DFT results

tetragonal CoPd₁₂Cu₃ [P4/mmm] by r²SCAN => magnetic moment per atom 0.27 Bohr magnetons per atom
monoclinic Sr₂Sc₂O₅ [C2/m] by HSE06 => atomic volume 14.8 Å³ per atom